First-principles data

With DFT-PBEsol, we obtain for Pb<sub>2</sub>ZnSnSe<sub>2</sub>Te<sub>2</sub> (P-1, no. 2) a unit-cell volume of 444.0 Å³, a number of formula units Z of 2 and a volume per atom of 27.75 Å³.
With DFT-r2SCAN, we obtain for Ba<sub>2</sub>TaN<sub>3</sub> (C2/c, no. 15) a unit-cell volume (Z = 8) of 973.4 Å³.
With vdW-DF3-opt1, we obtain for TaNbN (P21/m) a unit-cell volume of 80.54 Å³ and a number of atoms in the cell of 6.
Calculations on BaIr<sub>2</sub>Ni (R3m, no. 160) with DFT-HSE06 yield a unit-cell volume (hexagonal axes, Z = 3) of 267.4 Å³ and a volume per atom of 22.28 Å³.
Calculations on CsMgZn<sub>3</sub>As<sub>3</sub> (Pmm2, no. 25) with DFT-r2SCAN yield a unit-cell volume (8 atoms) of 192.9 Å³ and a volume per atom of 24.12 Å³.
With BEEF-vdW, we obtain for Pt<sub>3</sub>Au (P4/mmm, no. 123) a unit-cell volume of 66.27 Å³ and a number of atoms in the cell of 4.
With DFT-PBEsol, we obtain for Li2Lu2Pd2PbSi (R3m) a unit-cell volume (hexagonal axes) of 408.5 Å³ and a number of atoms in the cell of 24.
With DFT-PBE, we obtain for TiSiC<sub>2</sub> (P6<sub>3</sub>mc, no. 186) a unit-cell volume of 94.20 Å³, a number of formula units Z of 2 and a volume per atom of 11.78 Å³.
With DFT-r2SCAN, we obtain for TlFeOF<sub>2</sub> (P4/mmm, no. 123) a unit-cell volume of 67.80 Å³ and a number of atoms in the cell of 5.
Calculations on K<sub>3</sub>ScSi<sub>2</sub>O<sub>7</sub> (P6<sub>3</sub>/mmc, no. 194) with DFT-r2SCAN yield a unit-cell volume of 374.7 Å³ and a number of formula units Z of 2.
With MACE-MPA-0 (machine-learned potential), we obtain for PtPdSi<sub>2</sub> (P2<sub>1</sub>/m, no. 11) a unit-cell volume (Z = 2) of 119.8 Å³.
With DFT-r2SCAN, we obtain for TiCrMnC (P4/mmm, no. 123) a unit-cell volume (16 atoms) of 191.7 Å³.
With DFT-r2SCAN, we obtain for MgTc<sub>2</sub>B<sub>2</sub> (P4/mbm, no. 127) a unit-cell volume of 105.9 Å³ and a number of atoms in the cell of 10.
With r2SCAN+rVV10, we obtain for K<sub>3</sub>Na<sub>3</sub>ScCl<sub>8</sub> (R-3m, no. 166) a unit-cell volume (hexagonal axes) of 1205 Å³ and a number of formula units Z of 3.
With DFT (LDA), we obtain for VAu (P4/nmm, no. 129) (remark: doubtful) a unit-cell volume of 59.28 Å³ and a number of formula units Z of 2.
Calculations on Zr<sub>3</sub>Cu<sub>2</sub> (I4/mmm, no. 139) with HSE12s+SOC yield a unit-cell volume (Z = 2) of 187.7 Å³.
Calculations on La<sub>2</sub>Li<sub>2</sub>HfZrPt<sub>4</sub> (C222, no. 21) with r2SCAN+SOC yield a unit-cell volume of 418.4 Å³ and a number of atoms in the cell of 20.
With SevenNet-0 (machine-learned potential), we obtain for Sr3Al2SnGe (Imm2) a unit-cell volume (14 atoms) of 424.4 Å³.
Calculations on Y<sub>4</sub>RuZn<sub>3</sub> (Pmmm, no. 47) with DFT-r2SCAN yield a unit-cell volume of 174.4 Å³ and a number of atoms in the cell of 8.
With CHGNet 0.3.0 (machine-learned potential), we obtain for GaAl<sub>2</sub>N<sub>3</sub> (C2/m, no. 12) a unit-cell volume of 214.8 Å³, a number of atoms in the cell of 24 and a volume per atom of 8.950 Å³.
Calculations on GaN (P6<sub>3</sub>/mmc, no. 194) with GFN1-xTB (tight binding) yield a unit-cell volume of 45.31 Å³ and a number of formula units Z of 2.
Calculations on La<sub>3</sub>AlTe<sub>6</sub> (Cmc2<sub>1</sub>, no. 36) with DFT-r2SCAN yield a unit-cell volume (Z = 4) of 1461 Å³.
With DFT-r2SCAN, we obtain for NaRhBi (Pnma) a unit-cell volume (Z = 4) of 266.8 Å³.
With DFT-r2SCAN, we obtain for CaPO3 (R-3) a unit-cell volume (hexagonal axes) of 307.8 Å³, a number of atoms in the cell of 30 and a volume per atom of 10.26 Å³.
Calculations on SrNiAu2 (R3m) with DFT-PBEsol yield a unit-cell volume (hexagonal axes, Z = 3) of 261.8 Å³ and a volume per atom of 21.82 Å³.
Calculations on CdMg<sub>2</sub>S<sub>2</sub>Se (Imm2, no. 44) with DFT-PBEsol yield a unit-cell volume of 291.9 Å³ and a number of atoms in the cell of 12.
With DFT-PBEsol, we obtain for NaCaMgCo<sub>2</sub>Ge<sub>2</sub> (P4/nmm, no. 129) a unit-cell volume of 279.3 Å³ and a number of formula units Z of 2.
With DFT-r2SCAN, we obtain for In3AlSb4 (P-4m2) a unit-cell volume (8 atoms) of 269.2 Å³.
Calculations on Ag<sub>2</sub>HgSiSe<sub>3</sub>S (Cm, no. 8) with HSE06+D3 yield a unit-cell volume of 380.2 Å³ and a number of atoms in the cell of 16.
Calculations on ErCrCoSi2 (P4/mmm) with DFT-r2SCAN yield a unit-cell volume of 306.2 Å³ and a number of atoms in the cell of 20.
With DFT (LDA), we obtain for NaHS (P21/m) a unit-cell volume of 94.22 Å³ and a number of formula units Z of 2.
With DFT-r2SCAN, we obtain for RuIrCu<sub>3</sub>Al<sub>5</sub> (Cm, no. 8) a unit-cell volume of 282.1 Å³ and a number of atoms in the cell of 20.